Computed values

According to a dielectric-dependent hybrid + SOC, the β-AlGaO3/β-Ga2O3 heterojunction, (010) orientation, at the in-plane lattice constant of β-AlGaO3 (remark: this method failed a lab check: barrier for holes) has a VBO (first layer relative to the second layer) of -0.018 eV.
At the a dielectric-dependent hybrid + SOC level, the β-In0.5Al1.5O3/β-Ga2O3 heterojunction, (001) orientation, at the in-plane lattice constant of β-Al0.75Ga1.25O3 (remark: this method failed a lab check: barrier for holes) shows a VBO (first layer relative to the second layer) of -0.162 eV.
At the a dielectric-dependent hybrid + SOC level, the β-In0.25Al0.75GaO3/β-AlGa0.5In0.5O3 heterojunction, (−201) orientation, at the in-plane lattice constant of β-AlGa0.5In0.5O3 (remark: this method failed a lab check: barrier for holes) shows a VBO (first layer relative to the second layer) of -0.107 eV.
According to HSE06 + SOC, Si0.125Ge0.875/GaP0.875Sb0.125 on Si0.125Ge0.875(110) has a VBO (first layer relative to the second layer) of 0.582 eV, a calculated band gap Eg of the first layer of 0.855 eV and a calculated band gap Eg of the second layer of 1.648 eV.
According to a dielectric-dependent hybrid + SOC, the SrTiO3/K0.5Na0.5Ta0.5Nb0.5O3 heterojunction, (001) orientation, at the in-plane lattice constant of K0.5Na0.5Ta0.5Nb0.5O3 has a VBO (first layer relative to the second layer) of 0.338 eV, a calculated band gap Eg of the first layer of 3.428 eV and a calculated band gap Eg of the second layer of 3.460 eV.
According to HSE06 + SOC, the GaAs/MgTe0.125S0.875 heterojunction, (110) orientation, at the in-plane lattice constant of GaAs has a VBO (first layer relative to the second layer) of 1.681 eV, a calculated band gap Eg of the first layer of 1.304 eV and a calculated band gap Eg of the second layer of 3.440 eV.
At the HSE06 + SOC level, the Al0.3125Ga0.6875P0.6875Sb0.3125/Hg0.4375Zn0.5625S0.4375Se0.5625 heterojunction, (110) orientation, at the in-plane lattice constant of GaAs0.6875Sb0.3125 shows a VBO (first layer relative to the second layer) of 0.861 eV, a calculated band gap Eg of the first layer of 1.322 eV and a calculated band gap Eg of the second layer of 1.242 eV.
According to a dielectric-dependent hybrid + SOC, β-AlIn0.25Ga0.75O3/β-Al1.25Ga0.75O3 on β-AlIn0.25Ga0.75O3(−201) (remark: this method failed a lab check: barrier for holes) has a VBO (first layer relative to the second layer) of 0.259 eV.
According to a dielectric-dependent hybrid + SOC, β-In0.25Ga1.75O3/β-AlGaO3 on β-Ga2O3(010) (remark: this method failed a lab check: barrier for holes) has a VBO (first layer relative to the second layer) of -0.0173 eV.
At the a dielectric-dependent hybrid + SOC level, the Ag0.5K0.5NbO3/AgNb0.5Ta0.5O3 heterojunction, (001) orientation, at the in-plane lattice constant of Ag0.5K0.5NbO3 shows a VBO (first layer relative to the second layer) of -0.313 eV, a calculated band gap Eg of the first layer of 2.73 eV and a calculated band gap Eg of the second layer of 2.72 eV.
According to a dielectric-dependent hybrid + SOC, the β-AlGa0.5In0.5O3/β-Ga1.75In0.25O3 heterojunction, (001) orientation, at the in-plane lattice constant of β-Ga2O3 (remark: this method failed a lab check: barrier for holes) has a VBO (first layer relative to the second layer) of 0.00501 eV.
According to HSE06 + SOC, the Al0.8125Ga0.1875As0.3125P0.6875/ZnSe heterojunction, (110) orientation, at the in-plane lattice constant of Ge has a VBO (first layer relative to the second layer) of 0.406 eV, a calculated band gap Eg of the first layer of 1.98 eV and a calculated band gap Eg of the second layer of 2.32 eV.
At the a dielectric-dependent hybrid + SOC level, the NaTaO3/NaNb0.5Ta0.5O3 heterojunction, (001) orientation, at the in-plane lattice constant of SrTiO3 shows a VBO (first layer relative to the second layer) of -0.116 eV, a calculated band gap Eg of the first layer of 4.452 eV and a calculated band gap Eg of the second layer of 3.915 eV.
According to a dielectric-dependent hybrid + SOC, the NaNbO3/Y0.5La0.5GaO3 heterojunction, (001) orientation, at the in-plane lattice constant of Y0.5La0.5GaO3 has a VBO (first layer relative to the second layer) of -0.060 eV, a calculated band gap Eg of the first layer of 3.539 eV and a calculated band gap Eg of the second layer of 6.121 eV.
At the HSE06 + SOC level, the In0.125Ga0.875P0.375Sb0.625/AlSb0.4375As0.5625 heterojunction, (001) orientation, at the in-plane lattice constant of InP shows a VBO (first layer relative to the second layer) of 0.523 eV and a calculated band gap Eg of the second layer of 1.553 eV.
According to a dielectric-dependent hybrid + SOC, β-Al0.5Ga1.5O3/β-AlIn0.5Ga0.5O3 on β-Ga2O3(−201) (remark: this method failed a lab check: barrier for holes) has a VBO (first layer relative to the second layer) of -0.237 eV.
At the HSE06 + SOC level, the Ga0.1875Al0.8125N/Al0.875In0.125N heterojunction, (0001) orientation, at the in-plane lattice constant of GaN (remark: this method failed a lab check: barrier for holes) shows a VBO (first layer relative to the second layer) of 0.0551 eV.
At the HSE06 + SOC level, Ge/In0.0625Al0.25Ga0.6875As on Ge(110) shows a VBO (first layer relative to the second layer) of 0.701 eV, a calculated band gap Eg of the first layer of 0.716 eV and a calculated band gap Eg of the second layer of 1.557 eV.
According to HSE06 + SOC, In0.4375Al0.5625P/Zn0.4375Cd0.5625S on Ge(110) has a VBO (first layer relative to the second layer) of 0.787 eV, a calculated band gap Eg of the first layer of 2.20 eV and a calculated band gap Eg of the second layer of 2.50 eV.
According to a dielectric-dependent hybrid + SOC, the PbSn0.75Zr0.25O3/Ag0.5K0.5TaO3 heterojunction, (001) orientation, at the in-plane lattice constant of CaZr0.5Sn0.5O3 has a VBO (first layer relative to the second layer) of 0.388 eV, a calculated band gap Eg of the first layer of 3.306 eV and a calculated band gap Eg of the second layer of 3.577 eV.